Co7Ni5 (Pmm2) was studied in HISS (remark: doubtful: the cell isn't fully relaxed), where its unit cell volume (12 atoms) equals 144.6 Å³.

Within r2SCAN+rVV10, CoAuCuSn3 (P-3m1) is found to have a unit cell volume of 226.2 Å³ and a number of formula units Z of 2.

Within rVV10, PtSSe (C2/m) is found to have a conventional cell volume of 264.9 Å³ and a number of atoms in the cell of 12.

Within MACE-MPA-0 (machine-learned potential), CdHg5Te6 (C2) is found to have a conventional cell volume of 802.9 Å³ and a number of atoms in the cell of 24.

CdZnS2 (P-4m2) was studied in r2SCAN+rVV10, where its unit cell volume equals 88.04 Å³ and its number of atoms in the cell equals 4.

NiPtTe10 (C2/m) was studied in PET-OMat-S (machine-learned potential), where its cell volume (Z = 2) equals 711.8 Å³.

Ta2Mo5 (R-3m) was studied in DFT-r2SCAN, where its cell volume V (hexagonal axes) equals 340.4 Å³ and its number of atoms in the cell equals 21.

Within EAM (force field), Pt4Au3 (R3m) is found to have a volume of the unit cell (hexagonal axes, Z = 3) of 353.1 Å³.

ordered ZnGe0.5Si0.5N2 (P21) was studied in PET-MAD-S 1.6 (machine-learned potential), where its cell volume V (16 atoms) equals 172.8 Å³ and its volume per atom equals 10.80 Å³.

Cd2SSe (P1) was studied in MACE-MPA-0 (machine-learned potential), where its volume of the unit cell equals 225.6 Å³ and its number of formula units Z equals 2.

CsTl3Mo2O8 (P-3m1) was studied in r2SCAN+rVV10, where its unit cell volume equals 282.9 Å³ and its number of atoms in the cell equals 14.

Within SevenNet-l3i5 (machine-learned potential), SrTl2As2 (R-3m) is found to have a unit cell volume (hexagonal axes) of 487.8 Å³ and a number of atoms in the cell of 15.

Within DFT-PBEsol, Ti2RhSi2 (P4/mbm) is found to have a volume of the conventional unit cell (10 atoms) of 143.1 Å³.

Mo5B6 (Cmmm) was studied in DFT-r2SCAN, where its unit-cell volume (Z = 2) equals 216.7 Å³ and its volume per atom equals 9.850 Å³.

Li8NiMn3O12 (P2) was studied in r2SCAN+rVV10, where its cell volume (24 atoms) equals 192.5 Å³ and its volume per atom equals 8.020 Å³.

Cd3Zn2STe4 (Cm) was studied in DFT-PBEsol, where its volume of the conventional unit cell equals 589.2 Å³ and its number of formula units Z equals 2.

Fe2NiPtGe8 (Immm) was studied in SevenNet-l3i5 (machine-learned potential), where its conventional cell volume equals 437.2 Å³, its number of formula units Z equals 2 and its volume per atom equals 18.22 Å³.

BiAlO3 (R3m) was studied in MACE-MPA-0 (machine-learned potential), where its unit cell volume (hexagonal axes) equals 176.1 Å³ and its number of atoms in the cell equals 15.

BaCaHf2O6 (Pm) was studied in MACE-MPA-0 (machine-learned potential) (remark: doubtful), where its unit cell volume equals 145.3 Å³, its number of formula units Z equals 1 and its volume per atom equals 14.53 Å³.

Within r2SCANh, B1 YS is found to have a unit cell volume of 168.1 Å³, a number of formula units Z of 4 and a volume per atom of 21.01 Å³.

Within DFT-r2SCAN, Ag4P2O7 (Fmm2) is found to have a cell volume V (52 atoms) of 771.2 Å³.

Within DFT-r2SCAN, Ca3Pa2Si10 (R-3m) is found to have a volume of the conventional unit cell (hexagonal axes, 45 atoms) of 973.3 Å³.

Li2CsICl2 (I-42m) was studied in DFT-HSE06, where its unit-cell volume equals 717.0 Å³, its number of formula units Z equals 4 and its volume per atom equals 29.88 Å³.

AlBN2 (Pmc21) was studied in CHGNet 0.3.0 (machine-learned potential), where its cell volume V (Z = 2) equals 65.25 Å³.